DFT results

compound, space group, theory, result
Sb2Hf2O7, Fd-3m, SevenNet-0 (machine-learned potential), unit-cell volume 1197 Å³; number of formula units Z 8
Hg2AlCrF5, #65, r²SCAN+U, unit-cell volume 635.4 Å³; number of atoms in the cell 36
RuCrN2, P3m1, PBE, unit-cell volume 43.92 Å³; number of formula units Z 1; volume per atom 10.98 Å³
hcp Ge, P63/mmc, PBE, unit-cell volume 39.88 Å³; number of atoms in the cell 2
NbTaMo4, #156, PET-MAD-S 1.6 (machine-learned potential), unit-cell volume 98.33 Å³; number of formula units Z 1; volume per atom 16.39 Å³
Sc3ZrP4, #65, r2SCAN, unit-cell volume 298.4 Å³; number of formula units Z 2
LiZn2BO4, #7, r2SCAN, unit-cell volume (16 atoms) 150.1 Å³; volume per atom 9.380 Å³
La4SnPb3O4, #107, MACE-MPA-0 (machine-learned potential), unit-cell volume (Z = 2) 573.0 Å³
Li3LaPd2, #191, r2SCAN, unit-cell volume (6 atoms) 111.7 Å³
c-boron nitride, -, vdW-DF3-opt2, unit-cell volume 47.28 Å³; number of atoms in the cell 8
K2NaGdF6, #225, r2SCAN, unit-cell volume 684.0 Å³; number of atoms in the cell 40
ZrGeSi, #43, PET-MAD-S 1.6 (machine-learned potential), unit-cell volume 419.9 Å³; number of formula units Z 8
Ag4Hg2Sn2SOTe6, #8, r2SCAN, unit-cell volume (32 atoms) 977.8 Å³
Sr4V2O9, #165, r2SCAN, unit-cell volume (Z = 2) 425.1 Å³
NaAgPo, #129, SOGGA, unit-cell volume 156.1 Å³; number of formula units Z 2; volume per atom 26.02 Å³
ZnIn2SnN4, #25, vdW-DF2, unit-cell volume 128.8 Å³; number of formula units Z 1; volume per atom 16.10 Å³
ErIrSn, #189, r2SCAN, unit-cell volume 185.4 Å³; number of atoms in the cell 9
U2IrC2, #139, r2SCAN, unit-cell volume 152.8 Å³; number of atoms in the cell 10; volume per atom 15.28 Å³
YNbN2, #194, PBEsol, unit-cell volume (Z = 2) 95.16 Å³; volume per atom 11.89 Å³
MgSc3O, #63, PBEsol, unit-cell volume 358.8 Å³; number of atoms in the cell 20
W2SiAs, #187, r2SCAN, unit-cell volume 62.08 Å³; number of formula units Z 1
Fe2SnS4, #111, r2SCAN, unit-cell volume (7 atoms) 155.4 Å³
Zr6MnPb2, #189, r2SCAN, unit-cell volume (Z = 1) 198.6 Å³
VHfTaC3, Imm2, PET-OMAD-S (machine-learned potential), unit-cell volume 128.0 Å³; number of formula units Z 2; volume per atom 10.67 Å³
PdPt2Al4, C2/m, PBEsol, unit-cell volume (14 atoms) 215.7 Å³
Ba4Sr2Te5S, #8, PBEsol, unit-cell volume 912.9 Å³; number of formula units Z 2
Sn2Si3, #44, optB88-vdW, unit-cell volume 527.5 Å³; number of formula units Z 4
Cd6SSe2Te3, #5, PET-OMAD-S (machine-learned potential), unit-cell volume (24 atoms) 581.5 Å³; volume per atom 24.23 Å³
Lu3InS6, #146, SCAN+rVV10, "unit-cell volume (hexagonal axes, 30 atoms) 688.5 Å³"
TaReSi3, P4/nmm, r2SCAN, unit-cell volume (10 atoms) 139.1 Å³; volume per atom 13.91 Å³
MgSiO3 (magnesium metasilicate), #161, SevenNet-l3i5+D3(BJ) (machine-learned potential), unit-cell volume (hexagonal axes) 252.9 Å³; number of atoms in the cell 30; volume per atom 8.430 Å³
ordered Ga0.25Al0.75As0.75Sb0.25, #8, HSE06, unit-cell volume 390.2 Å³; number of atoms in the cell 16